Simulation summary

Compound; Space group; Case; Theory; Remark; Result; lab value
C14H12CuN4O4; C2/c, No. 15; -; hybrid DFT (HSE06); -; magnitude of the largest Cu magnetic moment within atomic spheres 0.73 μB; -
InAs; -; vacancy on the In sublattice; r²SCAN+rVV10 with HSE06 band edges; -; "ε(+/0) − Ev 0.42 eV; Ec − ε(+/0) 0.00 eV"; -
SbF3; Ama2, No. 40; -; diffusion Monte Carlo on cohesion (with LDA's fixed nodes); -; DMC cohesive energy 3.74 eV/atom; cohesive energy = 352 kcal/mol, or 3.82 eV per atom (298 K)
NbLi3O4; P2/c, No. 13; Li interstitial, growth conditions most conducive to defect formation; r²SCAN with HSE06 band edges; further charges may be stable; "E_form at the VBM (q = +1) -3.23 eV; E_form at the VBM (q = 0) 1.15 eV"; -
cubic LiAlSi(110) covered by cubic Gd2Sn2O7(110); -; -; r²SCAN+rVV10; -; "work of separation 1.22 J m-2; minimum atom–atom distance between film and substrate 1.74 angstrom; interface dipole potential -0.96 eV"; -
AcPaHfS6; P-31c; -; r²SCAN+rVV10; -; E_form -1.97 eV/atom; -
TiIn2O5; Pnma, No. 62; -; r²SCANh; -; net magnetic moment μ 0.00 μB per atom; -
SnNiNd; Pnma, No. 62; double counting: fixed, bands: pbesol, kelvin: 600; PBEsol+DMFT at 600 K with a fixed double counting; 4f levels left out; magnetic-ion PDOS normalized to the total DOS at the poorer DMFT gap edge (0 when the gap is absent or determined by a wide band) 0.00 %; -